Simulation summary

Crystal; Space group; Method; Result
La4CuIn3; P4/mmm; r2SCAN; "spontaneous magnetization 0.010 T; degree of spin polarisation at the Fermi energy 12 %"
RbU(PO4)2; P-3m1; r2SCAN+U; spontaneous magnetization 0.055 T
Y4ZrAl5; P4/mmm; r2SCAN; "spontaneous magnetization 0.034 T; degree of spin polarisation at the Fermi energy -28 %"
Na3Np3HfS8; R-3m; r2SCAN; spontaneous magnetization 0.38 T
Na6AgCl8; Fm-3m; r2SCAN; "spontaneous magnetization 0.033 T; degree of spin polarisation at the Fermi energy -100 %"
Ti2Co6C; Fm-3m; r2SCAN; "spontaneous magnetization 0.25 T; degree of spin polarisation at the Fermi energy -86 %"
NbFe3B2; Cmmm; r2SCAN; "spontaneous magnetization 0.40 T; degree of spin polarisation at the Fermi energy -33 %"
LaZrAu2Ga2; P-6m2; r2SCAN; "spontaneous magnetization 0.058 T; degree of spin polarisation at the Fermi energy 37 %"
CsPu2F6; C2/m; r2SCAN; "spontaneous magnetization 0.60 T; degree of spin polarisation at the Fermi energy 94 %"
LiTiI4; P2/m; r2SCAN+U+rVV10; spontaneous magnetization 0.059 T
Ti3Ni12Al; P4/mmm; r2SCAN; "spontaneous magnetization 0.023 T; degree of spin polarisation at the Fermi energy -55 %"
Y6InAl; P4/mmm; r2SCAN; "spontaneous magnetization 0.17 T; degree of spin polarisation at the Fermi energy 41 %"